P-4m2 Si3Ge(110) [diamond structure (100)] on P63mc MgTe(11-20)
functional: r2SCAN+rVV10
shortest interfacial contact distance: 2.57 angstrom
interfacial dipole: -0.541 eV

film of cubic iridium(110) on trigonal barium antimonate (10$\bar{1}$1)
functional: r2SCAN+rVV10
shortest interfacial contact distance: 1.96 angstrom
interfacial dipole: 0.46 eV